With hybrid DFT (HSE06), we obtain for Sc₃Ni₂In₄ (P-6, No. 174) a density of electronic states g(E) within roughly 0.4 eV on either side of the Fermi level of 0.280 states/eV per atom.
With DFT (r2SCAN), we obtain for a neutral As-on-Ga antisite (next to 4 As) in Ga5NAs4 (Imm2) (30-atom cell) a density of electronic states g(E) within roughly 0.4 eV on either side of the Fermi level of 0.123 states/eV per atom.
Calculations on CuAl7 (P4/mmm) with DFT (r2SCAN) (remark: doubtful) yield a density of electronic states g(E) within roughly 0.4 eV on either side of the Fermi level of 0.327 states/eV per atom.
Calculations on La₂Co₂PbGe₃Si₂ (Iba2, No. 45) with DFT-LDA yield a density of electronic states g(E) within roughly 0.4 eV on either side of the Fermi level of 0.384 states/eV per atom.